Simulation summary

r2SCAN+rVV10 run on C12H25Cl3CuN4 [R3] finished: m_e* (DOS) = 8.5 m_e, conduction-band effective DOS at room temperature = 6.2e+20 cm^-3, energy offset of the next same-spin conduction band = 3.17 eV, separation between E_c↑ and E_c↓ = 3.20 eV, valence-band hole effective mass = 4.5 m_e, hole density-of-states effective mass = 7.3 m_e